AM05 gives Au2Ag (I4/mmm) a cell volume (Z = 2) of 101.5 Å³ and a volume per atom of 16.91 Å³.

r²SCAN predicts that Na$_{2}$RhH$_{5}$ (#123) has a unit cell volume (8 atoms) of 91.20 Å³.

SevenNet-l3i5 (machine-learned potential) gives BaNi$_{2}$As$_{2}$ (#12) a unit cell volume (10 atoms) of 205.9 Å³.

r²SCAN gives BaSr3Pt5 (Pbcm) a volume of the conventional unit cell (Z = 8) of 1852 Å³ and a volume per atom of 25.72 Å³.

SevenNet-l3i5 (machine-learned potential) predicts that Al$_{2}$BP$_{3}$ (#156) has a unit cell volume (6 atoms) of 105.0 Å³.

r²SCAN predicts that Na$_{2}$Sn$_{2}$O$_{3}$ (#166) has a volume of the unit cell (hexagonal axes) of 377.2 Å³ and a number of atoms in the cell of 21.

PBEsol predicts that SnSi$_{3}$S$_{8}$ (#5) has a cell volume of 556.1 Å³ and a number of formula units Z of 2.

r²SCAN gives Rb$_{2}$Hg$_{3}$F$_{9}$ (#164) a cell volume (14 atoms) of 263.9 Å³ and a volume per atom of 18.85 Å³.